Sr2CeHfAs4 (P2/m); r2SCAN+rVV10; ΔE_f -1.41 eV per atom
CsAlN4H8 (P4/n, no. 85); r2SCAN+rVV10; E above hull 0.0 meV per atom; E_coh 3.63 eV per atom; density 2.61 g cm⁻³